Calculated properties

| formula | symmetry | functional | remark | result |
|---|---|---|---|---|
| BaZnAsO | P-3m1, no. 164 | HSE06 | - | ε_inf 6.80; index of refraction (n) 2.61; birefringence 0.436; sub-bandgap reflectance 0.199; electronic polarizability 13.7 Å³ per formula unit |
| zircon-type CaCrO4 | - | r²SCAN | - | ε_inf 3.41; lattice contribution to the permittivity ε_latt 4.60; index of refraction (n) 1.85; birefringence 0.104; sub-bandgap reflectance 0.089; electronic polarizability 8.70 Å³ per formula unit |
| K2CuVSe4 | Fddd, no. 70 | r²SCAN and r²SCAN+rVV10 | - | ε_inf 5.73; lattice contribution to the permittivity ε_latt 2.84; index of refraction (n) 2.39; birefringence 0.469; sub-bandgap reflectance 0.169; electronic polarizability 31.2 Å³ per formula unit |
| SrZrSiO5 | C2/c, no. 15 | r²SCAN | - | ε_inf 3.43; index of refraction (n) 1.85; birefringence 0.095; sub-bandgap reflectance 0.089; electronic polarizability 11.6 Å³ per formula unit; maximum polar LO phonon wavenumber 978 cm-1 |
| CaZn7O8 | P3m1, no. 156 | r²SCAN | - | ε_inf 4.16; lattice contribution to the permittivity ε_latt 4.81; index of refraction (n) 2.04; birefringence 0.004; sub-bandgap reflectance 0.117; electronic polarizability 24.3 Å³ per formula unit |
| 12R-Cs2NaCrF6 | - | HSE06 | - | ε_inf 2.25; index of refraction (n) 1.50; birefringence 0.005; sub-bandgap reflectance 0.040; electronic polarizability 11.9 Å³ per formula unit |
| Ba3Mo2O9 | R-3c, no. 167 | HSE06 | - | ε_inf 3.87; lowest optical phonon frequency at Γ 51 cm-1; top of the phonon spectrum at Γ with the LO–TO correction applied 877 cm-1 |
| CaAlO(BO3) | P63 | r²SCAN | - | ε_inf 2.25; lowest optical phonon frequency at Γ -76 cm-1; top of the phonon spectrum at Γ with the LO–TO correction applied 1425 cm-1 |
| Na3Eu(CO3)3 | Ama2, no. 40 | r²SCAN and HSE06 | - | ε_inf 2.50; lattice contribution to the permittivity ε_latt 4.85; index of refraction (n) 1.58; birefringence 0.057; sub-bandgap reflectance 0.051; electronic polarizability 15.6 Å³ per formula unit |
| CaNiF5 | C2/c | r²SCAN+U and HSE06 | - | ε_inf 2.38; lattice contribution to the permittivity ε_latt 2.96; index of refraction (n) 1.54; birefringence 0.052; sub-bandgap reflectance 0.046; electronic polarizability 7.19 Å³ per formula unit |
| La6MnSn2S14 | P3, no. 143 | HSE06 | - | ε_inf 6.27; index of refraction (n) 2.50; birefringence 0.010; sub-bandgap reflectance 0.184; electronic polarizability 85.6 Å³ per formula unit |
| (O2)SnF5 | C2, no. 5 | HSE06 | - | ε_inf 2.57; index of refraction (n) 1.60; birefringence 0.312; sub-bandgap reflectance 0.054; electronic polarizability 8.87 Å³ per formula unit |
| Li2ZrF6 | P-31m, no. 162 | r²SCAN | - | ε_inf 2.27; lattice contribution to the permittivity ε_latt 6.79; index of refraction (n) 1.51; birefringence 0.009; sub-bandgap reflectance 0.041; electronic polarizability 6.98 Å³ per formula unit |
| Pr3TaO7 | Cmcm, no. 63 | HSE06 | - | ε_inf 4.20; index of refraction (n) 2.05; birefringence 0.018; sub-bandgap reflectance 0.118; electronic polarizability 19.9 Å³ per formula unit |
| KYO2 | R-3m, no. 166 | HSE06 | - | ε_inf 3.19; index of refraction (n) 1.79; birefringence 0.119; sub-bandgap reflectance 0.080; electronic polarizability 6.46 Å³ per formula unit |
| SrCa(O2)2 | C2/m, no. 12 | HSE06 | - | ε_inf 2.95; index of refraction (n) 1.72; birefringence 0.148; sub-bandgap reflectance 0.070; electronic polarizability 7.73 Å³ per formula unit |
| SrCaZn2F8 | I-4, no. 82 | r²SCAN | - | ε_inf 2.25; lattice contribution to the permittivity ε_latt 9.30; index of refraction (n) 1.50; birefringence 0.007; sub-bandgap reflectance 0.040; electronic polarizability 11.3 Å³ per formula unit |
| YAg2SbS4 | P2/m, no. 10 | r²SCAN | has imaginary modes | ε_inf 11.7; index of refraction (n) 3.42; birefringence 0.465; sub-bandgap reflectance 0.300; electronic polarizability 31.9 Å³ per formula unit; maximum polar LO phonon wavenumber 275 cm-1 |
| La5Y11O24 | P1, no. 1 | HSE06 | - | ε_inf 3.63; index of refraction (n) 1.90; birefringence 0.004; sub-bandgap reflectance 0.097; electronic polarizability 71.2 Å³ per formula unit |
| Tl2Te3 | C2/c, no. 15 | HSE06 | - | ε_inf 16.6; index of refraction (n) 4.08; birefringence 0.629; sub-bandgap reflectance 0.367; electronic polarizability 33.4 Å³ per formula unit |
| Sn2(BF4)F3 | Pnma, no. 62 | HSE06 | - | ε_inf 2.60; index of refraction (n) 1.61; birefringence 0.020; sub-bandgap reflectance 0.055; electronic polarizability 12.7 Å³ per formula unit |
| Bi2MgMnO6 | R3, no. 146 | r²SCAN+U and HSE06 | - | ε_inf 6.03; lattice contribution to the permittivity ε_latt 33.9; index of refraction (n) 2.46; birefringence 0.063; sub-bandgap reflectance 0.177; electronic polarizability 17.9 Å³ per formula unit |
| Ba3LaYS6 | R-3c, no. 167 | HSE06 | - | ε_inf 4.99; index of refraction (n) 2.23; birefringence 0.107; sub-bandgap reflectance 0.146; electronic polarizability 42.5 Å³ per formula unit |
| CsGdS2 | P63/mmc, no. 194 | r²SCAN+rVV10 and HSE06 | - | ε_inf 4.54; lattice contribution to the permittivity ε_latt 6.85; index of refraction (n) 2.13; birefringence 0.120; sub-bandgap reflectance 0.131; electronic polarizability 15.1 Å³ per formula unit |
| FeTa2F12 | P-1 | HSE06 | - | ε_inf 2.25; index of refraction (n) 1.50; birefringence 0.008; sub-bandgap reflectance 0.040; electronic polarizability 14.1 Å³ per formula unit |
| BaTi4O9 | Pmmn, no. 59 | HSE06+D3 | - | ε_inf 4.75 |
| AgAlO2 | R3m, no. 160 | r²SCAN | has imaginary modes | ε_inf 5.10; index of refraction (n) 2.26; birefringence 0.136; sub-bandgap reflectance 0.149; electronic polarizability 5.91 Å³ per formula unit; maximum polar LO phonon wavenumber 788 cm-1 |
| SrCaHf2O6 | Imm2, no. 44 | HSE06 | - | ε_inf 3.86; index of refraction (n) 1.97; birefringence 0.010; sub-bandgap reflectance 0.106; electronic polarizability 15.5 Å³ per formula unit |
| RbScCr2O8 | P-3m1 | r²SCAN | has imaginary modes | ε_inf 3.29; lattice contribution to the permittivity ε_latt 5.94; index of refraction (n) 1.81; birefringence 0.130; sub-bandgap reflectance 0.084; electronic polarizability 21.2 Å³ per formula unit |